a-Si-La-O-N (cation ratio Si:La = 67:33, N/(N+O) = 0.2) | a learned potential | ρ_mass: 3.996 g/cm³ | number density of atoms: 70.786 atoms/nm³ | ⟨CN_cation⟩: 5.035
Sb2Se2S (R-3m) | r2SCAN+D4 | mass per unit volume: 5.46 g/cm³ | formation energy with respect to competing phases: 25 meV per atom